Calculated properties

TaMoN (P4/nmm) by PBEsol+DMFT => electronic heat capacity coefficient γ 1.752 mJ/(mol K²)
In$_5$Ni (#123) by PBEsol+DMFT => electronic heat capacity coefficient γ 8.100 mJ/(mol K²)
BaRh2In (R-3m) by PBEsol+DMFT => electronic heat capacity coefficient γ 10.620 mJ/(mol K²)
Y$_2$PdPtAu$_2$Ag$_2$ (#21) by PBEsol+DMFT => electronic heat capacity coefficient γ 6.176 mJ/(mol K²)